First-principles data

At the hybrid DFT (HSE06) level, SrPdCu4 (P-6m2) shows a conventional cell volume of 101.1 Å³ and a number of atoms in the cell of 6.